Simulation summary

tetragonal CdSiN2 [I-42d]; r2SCAN; electron–LO-phonon coupling constant α_e: 0.774; polaron binding energy E_pol (electron): 58 meV; polaronic electron mass: 0.37 m_0; Fröhlich coupling constant α for holes: 1.42; polaron binding energy E_p (holes): 107 meV; polaron mass for holes: 1.4 m_0
triclinic C12H12Br2CdN2O2 [P-1]; r²SCAN+rVV10 and r²SCAN; electron–LO-phonon coupling constant α_e: 3.60; polaron binding energy E_pol (electron): 83 meV; polaronic electron mass: 4.8 m_0; Fröhlich coupling constant α for holes: 5.24; polaron binding energy E_p (holes): 124 meV; mean LO phonon frequency ω_LO: 22 meV
trigonal Zn2Sr2O2TeS [P3m1]; r2SCAN; electron–LO-phonon coupling constant α_e: 1.19; polaron binding energy E_pol (electron): 45 meV; polaronic electron mass: 0.35 m_0; Fröhlich coupling constant α for holes: 1.97; polaron binding energy E_p (holes): 75 meV
Ca12Al14O33 [I-4]; r2SCAN; electron–LO-phonon coupling constant α_e: 4.71; polaron binding energy E_pol (electron): 192 meV; polaronic electron mass: 1.8 m_0; Fröhlich coupling constant α for holes: 48.3; mean LO phonon frequency ω_LO: 38 meV